DFT results

1. Ta₁₅Ru (space group Pm3̄m, No. 221): r2SCAN N(EF) including spin-orbit coupling 1.14 per eV per atom, atomisation energy per atom including spin-orbit effects 7.50 eV per atom
2. ZrTiW₄ (space group F4̄3m, No. 216): r2SCAN N(EF) including spin-orbit coupling 0.41 per eV per atom, atomisation energy per atom including spin-orbit effects 6.80 eV per atom
3. YPdSn₃ (space group Cmmm, No. 65): r2SCAN N(EF) including spin-orbit coupling 0.27 per eV per atom
4. CrNi6Sb (space group P4/mmm): r2SCAN N(EF) including spin-orbit coupling 0.85 per eV per atom
5. ScPt₉Al₂ (space group P4/mmm, No. 123): r2SCAN N(EF) including spin-orbit coupling 0.64 per eV per atom, atomisation energy per atom including spin-orbit effects 5.62 eV per atom
6. TaCrAl (space group Imma): r2SCAN N(EF) including spin-orbit coupling 0.61 per eV per atom, atomisation energy per atom including spin-orbit effects 5.05 eV per atom
7. AgTaS2 (space group P63/mmc): r2SCAN N(EF) including spin-orbit coupling 0.14 per eV per atom
8. Sc₅Ir₄Pd (space group P4/mmm, No. 123): r2SCAN N(EF) including spin-orbit coupling 0.29 per eV per atom
9. TaPd6Ag (space group P4/mmm): r2SCAN N(EF) including spin-orbit coupling 0.59 per eV per atom
10. Au₃Zn (space group I4/mmm, No. 139): r2SCAN N(EF) including spin-orbit coupling 0.23 per eV per atom
11. Bi₁₄WO₂₄ (space group I4/m, No. 87): r2SCAN N(EF) including spin-orbit coupling 0.21 per eV per atom
12. Ca2PtZn5 (space group Cmcm): r2SCAN N(EF) including spin-orbit coupling 0.44 per eV per atom, atomisation energy per atom including spin-orbit effects 2.51 eV per atom
13. CaZn3Sb3 (space group P63/m): r2SCAN+rVV10 N(EF) including spin-orbit coupling 0.37 per eV per atom
14. Sc3SnB (space group Pm-3m): r2SCAN N(EF) including spin-orbit coupling 0.24 per eV per atom
15. TlI₂Br₆ (space group C2/c, No. 15): r2SCAN+rVV10 N(EF) including spin-orbit coupling 0.33 per eV per atom
16. Hf3Zr2Bi2 (space group C2/m): r2SCAN N(EF) including spin-orbit coupling 0.68 per eV per atom
17. Hf₄AlC₂Se (space group P6̄m2, No. 187): r2SCAN N(EF) including spin-orbit coupling 0.18 per eV per atom
18. Ba₂Pt₈Ge (space group Amm2, No. 38): r2SCAN N(EF) including spin-orbit coupling 0.48 per eV per atom
19. ScPt3In2 (space group Cmmm): r2SCAN N(EF) including spin-orbit coupling 0.28 per eV per atom
20. RhPd₈Pt₂ (space group C2/m, No. 12): r2SCAN N(EF) including spin-orbit coupling 1.19 per eV per atom
21. UCrP (space group P2₁/m, No. 11): r2SCAN N(EF) including spin-orbit coupling 0.72 per eV per atom
22. Cs₄AuBr₇ (space group C2/m, No. 12): r2SCAN+rVV10 N(EF) including spin-orbit coupling 0.08 per eV per atom
23. Zr₄W₂Al₃C₃ (space group C2/c, No. 15): r2SCAN N(EF) including spin-orbit coupling 0.32 per eV per atom, atomisation energy per atom including spin-orbit effects 6.53 eV per atom
24. Au5Zn3 (space group Cmmm): r2SCAN N(EF) including spin-orbit coupling 0.25 per eV per atom
25. Pd₃Pt₂Sn₂ (space group C2/m, No. 12): r2SCAN N(EF) including spin-orbit coupling 0.37 per eV per atom
26. Sr₃Pt₅Al₆ (space group Pmmn, No. 59): r2SCAN N(EF) including spin-orbit coupling 0.48 per eV per atom
27. Ba8AgAu2N (space group Cmmm): r2SCAN N(EF) including spin-orbit coupling 0.81 per eV per atom
28. Sn₃Sb₂Se (space group P2₁/c, No. 14): r2SCAN+rVV10 N(EF) including spin-orbit coupling 0.44 per eV per atom
29. Y4CoAu (space group P-1): r2SCAN N(EF) including spin-orbit coupling 0.71 per eV per atom
30. YbOsB₄ (space group Pbam, No. 55): r2SCAN N(EF) including spin-orbit coupling 0.58 per eV per atom
31. YAuAl₄Ge₂ (space group R3̄m, No. 166): r2SCAN N(EF) including spin-orbit coupling 0.19 per eV per atom
32. UCu₄Al₈ (space group I4/mmm, No. 139): r2SCAN N(EF) including spin-orbit coupling 0.29 per eV per atom